First-principles data

Compound; Space group; Method; Result
Bi2BaO4; C2/c; r2SCAN+rVV10; "cell volume 2325 Å³; number of formula units Z 16"
BiBa2AsO6; Fm-3m; r²SCAN; "conventional cell volume (40 atoms) 579.7 Å³; volume per atom 14.49 Å³"
AlRb3F6; I4/m; HSE06; "volume of the conventional unit cell 354.6 Å³; number of formula units Z 2"
TaNi2; Fmmm; PBEsol; cell volume (Z = 4) 153.2 Å³